DFT results

CuAu-ordered CuAlS2 by r²SCAN => volume of the unit cell 73.28 Å³, number of formula units Z 1
Ba3 Hf1 O9 Zr2 (P-3m1, no. 164) by r²SCAN => volume of the unit cell (15 atoms) 221.5 Å³, volume per atom 14.77 Å³
V3Nb (Cmcm) by GGA-PBEsol => volume of the unit cell 226.4 Å³, number of formula units Z 4, volume per atom 14.15 Å³
O5 Ru1 Sr1 (P21/m, no. 11) by r²SCAN => volume of the unit cell 180.7 Å³, number of formula units Z 2